Calculated properties

| Formula | Functional | Result |
|---|---|---|
| F-43m AlP(110) on I-42d CuAlSe2(110) | r2SCAN+rVV10 with dielectric-dependent hybrid r2SCAN band edges | valence band discontinuity ΔEv (positive if higher in the film) -0.45 eV |
| LaAsTe(001)/calcium sulfide (100) interface | r2SCAN+rVV10 with HSE06 band edges | valence band discontinuity ΔEv (positive if higher in the film) 2.05 eV; conduction band discontinuity ΔEc (positive if higher in the film) -0.893 eV |
| ceria(110)/BiAlO₃(11-20) interface | r2SCAN+rVV10 with HSE06 band edges | valence band discontinuity ΔEv (positive if higher in the film) 0.331 eV; conduction band discontinuity ΔEc (positive if higher in the film) 0.128 eV |
| Ba₃W₂O₉(11-23)/sodium magnesium fluoride (001) interface | r2SCAN+rVV10 with HSE06 band edges | valence band discontinuity ΔEv (positive if higher in the film) 2.41 eV; conduction band discontinuity ΔEc (positive if higher in the film) -2.27 eV |